Calculations on rhombohedral CuO2Zn (R3m) with r2SCAN yield a conventional cell volume (hexagonal axes, Z = 6) of 275.2 Å³ and a volume per atom of 11.46 Å³.
Calculations on triclinic B3Ni (P-1) with r2SCAN yield a conventional cell volume of 618.4 Å³, a number of formula units Z of 20 and a volume per atom of 7.730 Å³.
Calculations on Pt7Pb (Fm-3m) with GFN1-xTB (tight binding) yield a conventional cell volume (Z = 4) of 566.8 Å³.
Calculations on TaNbWMo (Imm2) with PET-MAD-S 1.6 (machine-learned potential) yield a conventional cell volume of 539.8 Å³ and a number of formula units Z of 8.
Calculations on rhombohedral AlGaIn2S6 (R3) with PBE+D3 yield a conventional cell volume (hexagonal axes) of 599.6 Å³ and a number of formula units Z of 3.
With PBEsol, we obtain for monoclinic Co3TaZr2 (Cm) a conventional cell volume of 366.2 Å³ and a number of atoms in the cell of 24.
With PBEsol, we obtain for MgPb2Sn2S5 (R3m) a conventional cell volume (hexagonal axes) of 699.5 Å³ and a number of formula units Z of 3.
Calculations on tetragonal B2Co2La (I4/mmm) with r2SCAN yield a conventional cell volume (Z = 2) of 131.7 Å³ and a volume per atom of 13.17 Å³.
With PBEsol, we obtain for GeSi11 (Pmm2) a conventional cell volume (Z = 1) of 243.2 Å³ and a volume per atom of 20.26 Å³.
With r2SCAN+U, we obtain for InPuCl4 (C2/c) a conventional cell volume of 772.6 Å³ and a number of formula units Z of 4.
With r2SCAN, we obtain for L12 Ni3Co (Pm-3m) a conventional cell volume of 42.45 Å³ and a number of formula units Z of 1.
With OFR2, we obtain for tetragonal AlNi2Pd (P4/mmm) a conventional cell volume (Z = 1) of 48.32 Å³.